DFT results

Zr4CuAl (No. 97) / DFT (r2SCAN) / a* minus b* in the CIE L*a*b* colour space -3.3